DFT results

Al2NP (R3m), -1.6% biaxial strain in the (0001) plane
functional: LDA
theoretical bandgap: 0.00 eV